{"compound": "cubic ZrW2O8", "space_group": "#198", "method": "DFT-r2SCAN", "magnetic moment per formula unit [μB]": 0.00}
{"compound": "cotunnite-type SnCl2", "space_group": "Pnma", "method": "rev-vdW-DF2", "total magnetic moment [μB per formula unit]": 0.00}
{"compound": "PuAl2", "space_group": "#65", "method": "PBEsol+SOC", "magnetic moment [μB/formula unit]": 0.00}
{"compound": "NiGeO3", "space_group": "R-3", "method": "DFT-HSE06", "remark": "other calculations of this phase find no net moment", "magnetic moment per formula unit [μB]": 2.0}
{"compound": "ZrCo4Cu", "space_group": "#216", "method": "DFT-r2SCAN", "net magnetic moment per f.u. [Bohr magnetons]": 5.67}
{"compound": "InSbTe", "space_group": "Pnma", "method": "r2SCAN+rVV10", "magnetic moment per formula unit [μB]": 0.00}
{"compound": "La2Cu2Sn", "space_group": "#65", "method": "DFT-r2SCAN", "net moment per formula unit [μB]": 0.00}
{"compound": "MnIr2Al4", "space_group": "#166", "method": "SOGGA", "total spin moment [μB/formula unit]": 3.09}
{"compound": "Y2SiTe", "space_group": "#166", "method": "r2SCAN+rVV10", "magnetic moment per formula unit [μB]": 0.00}
{"compound": "NbNi3Pd2", "space_group": "#65", "method": "DFT-r2SCAN", "magnetic moment [μB per formula unit]": 0.00}
{"compound": "Ho(OH)3", "space_group": "#146", "method": "r2SCAN+rVV10", "remark": "4f moments left out", "magnetic moment [μB per formula unit]": 0.00}
{"compound": "Mg3Al2O6", "space_group": "#12", "method": "r2SCAN+U", "net magnetic moment per f.u. [Bohr magnetons]": 0.00}
{"compound": "HfIrSn", "space_group": "#189", "method": "DFT-r2SCAN", "total spin moment per formula unit [μB]": 0.00}
{"compound": "RbCuHfSe3", "space_group": "P21/m", "method": "DFT-HSE06", "total magnetic moment [μB/formula unit]": 0.00}
{"compound": "Cr3NaN", "space_group": "#115", "method": "DFT-PBE", "magnetic moment [μB per formula unit]": 0.00}
{"compound": "CoAg3", "space_group": "#47", "method": "DFT-PBEsol", "remark": "another spin order may be lower", "net magnetic moment [μB/formula unit]": 1.65}